HSE06 run on RuIr₅ (Cmmm, No. 65), (100) surface, film thickness 3.8 Å (remark: doubtful: it includes the strain energy of another functional's geometry) finished: surface energy = 3.43 J/m^2
r²SCAN run on Co₄IrGa₈ (P4/mmm, No. 123), (111) surface finished: surface energy = 1.45 J/m^2
GGA-PBEsol run on Hf₃ZrB₄N (Pmmm, No. 47), (001) surface finished: surface energy = 2.31 J/m^2
r²SCAN run on PtAlSi (F4̄3m, No. 216), (331) surface finished: surface energy = 1.48 J/m^2
r²SCAN+rVV10 run on (HI)(I₂) (P2₁/c, No. 14), (302̄) surface finished: surface energy = 0.15 J/m^2
r²SCAN run on Ba₃Si₆O₁₂N₂ (Cm, No. 8), (221̄) surface finished: surface energy = 0.98 J/m^2
r²SCAN run on V₅Sb₄ (I4/m, No. 87), (110) surface, film thickness 13.8 Å finished: surface energy = 0.56 J/m^2
r²SCAN+rVV10 run on NdCuBi₂ (P4/nmm, No. 129), (101) surface finished: surface energy = 0.85 J/m^2
r²SCAN run on MnFeB (C2/m, No. 12), (001) surface finished: surface energy = 2.33 J/m^2
r²SCAN+rVV10 run on CuScSe₂ (Pnma, No. 62), (011) surface finished: surface energy = 0.63 J/m^2
r²SCAN run on BaLaAlHfO₆ (F4̄3m, No. 216), (110) surface finished: surface energy = 1.43 J/m^2
r²SCAN run on LaNiBi (F4̄3m, No. 216), (210) surface, NM calculation finished: surface energy = 0.96 J/m^2
r²SCAN run on Ru₃Ir (P6₃/mmc, No. 194), (0001) surface finished: surface energy = 2.83 J/m^2
r²SCAN run on HfTcB₂ (Pnma, No. 62), (100) surface finished: surface energy = 3.15 J/m^2
r²SCAN run on KLi2BN2 (I4/mmm), (213) surface finished: surface energy = 0.65 J/m^2
HSE06 run on Hf₄MoGe₃ (I4/mcm, No. 140), (101) surface, film thickness 9.3 Å (remark: doubtful: it includes the strain energy of another functional's geometry) finished: surface energy = 1.94 J/m^2